DFT results

Ni5Pd30B4 (I4/m, no. 87) | PBEsol | cell volume V 1048 Å³ | number of formula units Z 2
Sc3Cu2Ga2 (Immm, no. 71) | r²SCAN | cell volume V (14 atoms) 247.8 Å³
Cd8MgSnS2Te4Se4 (P2/m) | PET-OMat-S (machine-learned potential) | cell volume V (Z = 1) 509.6 Å³
YBiHf2O8 (P2, no. 3) | r²SCAN | cell volume V 155.5 Å³ | number of formula units Z 1
Sr2CuO3 (Immm) | PET-MAD-S 1.6 (machine-learned potential) | cell volume V 173.5 Å³ | number of formula units Z 2 | volume per atom 14.46 Å³
Nb3SeI3Br3Cl (P3m1, no. 156) | r2SCAN+rVV10 | cell volume V (11 atoms) 307.0 Å³ | volume per atom 27.91 Å³
BiSb2Te (R-3m) | r²SCAN | cell volume V (hexagonal axes, 12 atoms) 379.1 Å³
A15 Cr3Ru | SevenNet-0 (machine-learned potential) | cell volume V (8 atoms) 99.41 Å³
ZrNi4P2 (P4_2/mnm, no. 136) | r²SCAN | cell volume V (Z = 2) 168.6 Å³
Ag8Hg16AuIn7Se32 (P1) | r2SCAN+rVV10 | cell volume V 1784 Å³ | number of atoms in the cell 64
AuInSn (P3m1) | PET-OMat-S (machine-learned potential) (remark: doubtful: it relaxed to a cell whose proportions differ from the given one's by over 8%) | cell volume V 76.61 Å³ | number of formula units Z 1
Pd2AuZn6 (P-62m, no. 189) | PBEsol | cell volume V 130.1 Å³ | number of formula units Z 1
scheelite-type NaBiMo2O8 (I-4, no. 82) | r2SCAN+rVV10 | cell volume V 311.0 Å³ | number of atoms in the cell 24
PtIr3 (P2/m, no. 10) | LAK | cell volume V (Z = 1) 61.49 Å³
LiMnBr4 (I-4, no. 82) | HSE06 | cell volume V (Z = 2) 411.1 Å³
Rh4Sn3P (Pm, no. 6) | r²SCAN | cell volume V (Z = 1) 139.7 Å³
La4SbSe3 (Cmmm, no. 65) | r2SCAN+rVV10 | cell volume V (16 atoms) 476.5 Å³
V3Ni4P4 (Pm, no. 6) | r²SCAN | cell volume V (11 atoms) 136.0 Å³
L12 TiPt3 | r²SCAN | cell volume V 60.28 Å³ | number of formula units Z 1
YCu4AuS4 (C2/c) | PBE | cell volume V (Z = 4) 747.2 Å³
BaAl2PbO6 (R-3, no. 148) | HSE06 | cell volume V (hexagonal axes, Z = 3) 441.5 Å³
Rb2AuGaCl6 (Fm-3m, no. 225) | PBE | cell volume V 1087 Å³ | number of atoms in the cell 40
CsRbTiCl6 (F-43m, no. 216) | PBEsol | cell volume V 1013 Å³ | number of formula units Z 4 | volume per atom 28.14 Å³
HgSnAs2 (Pmn21) | PBEsol | cell volume V 228.1 Å³ | number of atoms in the cell 8 | volume per atom 28.51 Å³